{"compound": "body-centered cubic Nb(110)/monoclinic Pb2O3(100) stack", "method": "r2SCAN+rVV10", "shortest distance across [Å]": 1.99, "interface dipole [eV]": 0.0937}
{"compound": "Pm-3m Pd3Sn(100) on Pmmn Cu3Ge(001)", "method": "r2SCAN+rVV10", "work of separation [J/m²]": 3.22, "shortest distance across [Å]": 2.34, "contact potential [eV]": 0.30}